At the PBEsol level, Hf4CN (Cmmm) shows a density of states within about 0.2 eV of the Fermi energy of 0.480 states/eV per atom.